Q: What does r2SCAN+rVV10 with HSE06 band edges give for a monoclinic Nb<sub>2</sub>Se<sub>3</sub>(10-1) contact on monoclinic Ta<sub>2</sub>O<sub>5</sub>(111) (remark: this method failed a lab check: a barrier's change between two metals on one substrate)?
A: The electron barrier height is 1.41 eV and the hole barrier height is 3.28 eV.

Task: estimate the r2SCAN with hybrid band edges result for amorphous Sc0.7Mg0.3O0.82N0.35 on monolayer WS2 (remark: a learned potential made the glass; this method failed its lab check).
Answer: conduction band lineup (Sc<sub>0.7</sub>Mg<sub>0.3</sub>O<sub>0.82</sub>N<sub>0.35</sub> measured from WS<sub>2</sub>) 2.375 eV and valence band lineup (WS<sub>2</sub> measured from Sc<sub>0.7</sub>Mg<sub>0.3</sub>O<sub>0.82</sub>N<sub>0.35</sub>) -0.275 eV

Task: estimate the r2SCAN+rVV10 with HSE06 band edges result for Sb(0001) on B2O3(01−11) (trigonal boria structure).
Answer: electron barrier height 3.31 eV

Task: estimate the r2SCAN+rVV10 with HSE06 band edges result for the NaF(001)/Ir(111) interface.
Answer: electron barrier height 5.06 eV

Task: estimate the r2SCAN with HSE06 band edges result for the NbN/SiGe(100) interface (remark: this method failed its lab check).
Answer: electron barrier height 1.03 eV and hole barrier height 0.00 eV

Task: estimate the r2SCAN+rVV10 with HSE06 band edges result for a monoclinic NbSb<sub>2</sub>(20-1) contact on SiO<sub>2</sub>(100) [I-42d] (remark: this method failed a lab check: a barrier's change between two metals on one substrate).
Answer: electron barrier height 3.50 eV and hole barrier height 4.33 eV

Q: What does r2SCAN+rVV10 with HSE06 band edges give for Pm-3m TiTc(110) on Cc Cu2GeS3(010) (remark: this method failed a lab check: a barrier's change between two metals on one substrate)?
A: The electron barrier height is 0.25 eV and the hole barrier height is 0.98 eV.

Task: estimate the r2SCAN+rVV10 with HSE06 band edges result for the LiTaO<sub>3</sub>(10−10)/Au(111) interface.
Answer: electron barrier height 2.39 eV

Task: estimate the r2SCAN+rVV10 with HSE06 band edges result for P63/mmc Mg(10-10) on Pn-3m Cu2O(111) (remark: this method failed a lab check: a barrier's change between two metals on one substrate).
Answer: electron barrier height 0.395 eV and hole barrier height 1.56 eV

Q: What does r2SCAN with HSE06 band edges give for the PdSn<sub>3</sub>/SiGe(110) interface (remark: this method failed its lab check)?
A: The electron barrier height is 0.79 eV and the hole barrier height is 0.24 eV.

Q: What does r2SCAN+rVV10 with HSE06 band edges give for the single-layer HfSe<sub>2</sub>/Tl(0001) interface (remark: this method failed a lab check: a barrier's change between two contacts, against spectra)?
A: The electron barrier height is 0.185 eV and the hole barrier height is 0.951 eV.

Q: What does r2SCAN with HSE06 band edges give for MgCu2 on In2AsP(001) (remark: this method failed its lab check)?
A: The electron barrier height is -0.21 eV and the hole barrier height is 0.96 eV.

Task: estimate the r2SCAN with HSE06 band edges result for the Nb<sub>3</sub>Au<sub>2</sub>/InGaAs<sub>2</sub>(001) interface (remark: this method failed its lab check).
Answer: electron barrier height -0.07 eV and hole barrier height 0.59 eV

Q: What does r2SCAN+rVV10 with HSE06 band edges give for the single-layer MoSi<sub>2</sub>N<sub>4</sub>/ZrC(100) interface (remark: this method failed a lab check: a barrier's change between two contacts, against spectra)?
A: The electron barrier height is 0.154 eV and the hole barrier height is 2.223 eV.

Q: What does r2SCAN+rVV10 with HSE06 band edges give for the NaTaO<sub>3</sub>(120)/Ir(111) interface?
A: The electron barrier height is 1.31 eV.

Q: What does r2SCAN+rVV10 with HSE06 band edges give for a MAX-phase Ti<sub>2</sub>AlN(0001) contact on monoclinic SrGa<sub>4</sub>O<sub>7</sub>(110) (remark: this method failed a lab check: a barrier's change between two metals on one substrate)?
A: The electron barrier height is 0.111 eV and the hole barrier height is 4.26 eV.

Q: What does r2SCAN+rVV10 with HSE06 band edges give for the single-layer MoSSe (S side down)/Pd(111) interface (remark: this method failed a lab check: a barrier's change between two contacts, against spectra)?
A: The electron barrier height is 0.766 eV and the hole barrier height is 1.18 eV.

Q: What does r2SCAN+rVV10 with HSE06 band edges give for a bcc W(110) contact on orthorhombic ScAlN<sub>2</sub>(110) [wurtzite (10-10)] (remark: this method failed a lab check: a barrier's change between two metals on one substrate)?
A: The electron barrier height is 1.84 eV and the hole barrier height is 2.36 eV.

Task: estimate the r²SCAN result for (0001)-oriented Er<sub>3</sub>Si<sub>5</sub> contact on (111)-oriented silicon, with sulfur substituted for silicon at the interface (2D concentration of 1.3×10¹⁴ atoms per cm²) (remark: a lone dopant may differ; an idealized interface; this method failed its lab check).
Answer: n-type SBH 0.08 eV and φ<sub>B</sub>,p 0.70 eV

Task: estimate the r2SCAN with HSE06 band edges result for the TiIr/F-terminated diamond(110) interface (remark: this method failed its lab check).
Answer: electron barrier height 1.71 eV and hole barrier height 3.59 eV

Q: What does r2SCAN+rVV10 with HSE06 band edges give for a fluorite-type PrH<sub>2</sub>(111) contact on orthorhombic AlGaN<sub>2</sub>(010) [wurtzite (10-10)] (remark: this method failed a lab check: a barrier's change between two metals on one substrate; 4f levels left out)?
A: The electron barrier height is 1.81 eV and the hole barrier height is 2.58 eV.

Task: estimate the r2SCAN with HSE06 band edges result for the PdSb/AlP(001) interface (remark: this method failed its lab check).
Answer: electron barrier height 0.85 eV and hole barrier height 1.41 eV

Q: What does r2SCAN with HSE06 band edges give for VZn3 on AlGaSb2(001) (remark: this method failed its lab check)?
A: The electron barrier height is 0.60 eV and the hole barrier height is 0.25 eV.

Q: What does r2SCAN with HSE06 band edges give for the RhPb<sub>2</sub>/ZnO(10-10) interface (remark: this method failed its lab check)?
A: The electron barrier height is 0.43 eV and the hole barrier height is 2.07 eV.